Computed values

| crystal | space group | case | functional | E_form (E_F at midgap) [eV] |
|---|---|---|---|---|
| Zn3P2S8 | P-4n2 | F_S, site 8i at 0.03 0.24 0.37, in the growth that favours it most | r2SCAN with HSE06 band edges | 1.47 |